DFT results

Q: What does HSE06 on a learned potential's paths give for Sr_{i} migration in Sr3SmRhO6 (R-3c, No. 167) (ion charge: 2, path: the easiest)?
A: The barrier height for migration is 0.29 eV.

Q: What does RPA+ on HSE06's orbitals give for C_{i} migration in β-Ga2O3 (q=+4) (remark: this method missed its lab check)?
A: The diffusion barrier along [0 1 0] is 1.45 eV.

Q: What does RPA+ on r2SCAN's orbitals give for Ni_{i} migration in zircon-type HfSiO4 (q=0) (remark: this method missed its lab check)?
A: The diffusion barrier along [0 0 1] is 0.13 eV.

Task: estimate the HSE06 result for Hf_{i} migration in GaP (q=0, unpaired electrons: 2).
Answer: migration energy barrier for 3D percolation 1.21 eV

Q: What does r2SCAN give for H_{i} migration in 3C-SiC (q=+1)?
A: The migration energy (Em) for three-dimensional transport is 0.55 eV.

Q: What does r2SCAN give for Li_{i} migration in Si (q=+1)?
A: The migration energy (Em) for three-dimensional transport is 0.65 eV.

Q: What does HSE06 on a learned potential's paths give for O migration by the vacancy mechanism in Gd2O3 (Ia-3) (charge: -2, path: the easiest)?
A: The barrier height for migration is 0.92 eV.

Task: estimate the HSE06 result for H migration by the interstitial mechanism in GeO2 (P42/mnm) (rutile, charge +1).
Answer: migration energy barrier along the [0 0 1] direction 0.73 eV

Q: What does HSE06 give for vacancy-assisted diffusion of substitutional In on Sc sites in bixbyite Sc2O3 (q=-3)?
A: The migration energy (Em) for three-dimensional transport is 2.48 eV and the highest transition state energy for dopant hopping is 2.22 eV.

Q: What does RPA+ on r2SCAN's orbitals give for Pd_{i} migration in bulk 2H-MoS2 (q=0) (remark: this method missed its lab check)?
A: The hopping barrier within the (0 0 1) plane is 0.57 eV.

Task: estimate the RPA+ on r2SCAN's orbitals result for vacancy-assisted diffusion of substitutional As on P sites in InP (q=+1) (remark: this method missed its lab check).
Answer: migration energy barrier for 3D percolation 2.40 eV

Q: What does r2SCAN give for Ge migration by the interstitial mechanism in GaAs (zinc-blende, charge 0)?
A: The migration energy barrier for 3D percolation is 0.77 eV.

Q: What does RPA+ on r2SCAN's orbitals give for vacancy-assisted diffusion of substitutional N on O sites in rutile TiO2 (q=+1) (remark: The test that the top is a first-order saddle didn't settle; this method missed its lab check)?
A: The migration energy barrier for 3D percolation is 1.38 eV.

Q: What does r2SCAN give for V migration by the interstitial mechanism in BN (hexagonal, charge +2, unpaired electrons: 3) (remark: this method missed its lab check)?
A: The hopping barrier within the (0 0 1) plane is 1.50 eV.

Task: estimate the r2SCAN result for Cl migration by the vacancy mechanism in RbCl (rock-salt, charge +1).
Answer: migration barrier for the shortest hop (4.68 Å) 0.63 eV

Q: What does HSE06 give for Pd_{i} migration in garnet Y3Al5O12 (q=+2)?
A: The migration energy (Em) for three-dimensional transport is 0.97 eV.